Computed values

Crystal	Space group	Theory	Result
Zn₂In₂N₂SO	#6	SevenNet-l3i5 (machine-learned potential)	cell volume 130.0 Å³; number of atoms in the cell 8; volume per atom 16.25 Å³
Ba₂HfSnO₆	#225	r2SCAN meta-GGA	unit-cell volume 572.8 Å³; number of atoms in the cell 40
Cu₃In₂AlO₆	#12	DFT (PBEsol)	cell volume V (24 atoms) 298.3 Å³
Hf₃Pt₄Si₄	#71	r2SCAN meta-GGA	unit cell volume 352.0 Å³; number of formula units Z 2
WNi₆Al	#123	r2SCAN meta-GGA	cell volume 90.32 Å³; number of formula units Z 1
Y₅Ru₄Ni	#123	r2SCAN meta-GGA	unit cell volume 194.4 Å³; number of atoms in the cell 10; volume per atom 19.44 Å³
Bi₂CuFeO₆	#146	r2SCAN+U+rVV10	unit cell volume (hexagonal axes) 357.6 Å³; number of atoms in the cell 30
CeRhIn₅	#123	r2SCAN+D3	unit cell volume (Z = 1) 162.4 Å³; volume per atom 23.20 Å³
VMoB₄	#71	r2SCAN meta-GGA	volume of the conventional unit cell 99.36 Å³; number of formula units Z 2; volume per atom 8.280 Å³
PdCu₃H	#221	r2SCAN meta-GGA	unit cell volume 51.85 Å³; number of formula units Z 1
cubic perovskite KPbBr₃	#221	SevenNet-l3i5 (machine-learned potential)	unit cell volume 212.6 Å³; number of formula units Z 1
Rh8Ge	I4/mmm	HSE06 hybrid DFT	volume of the conventional unit cell 244.1 Å³; number of atoms in the cell 18; volume per atom 13.56 Å³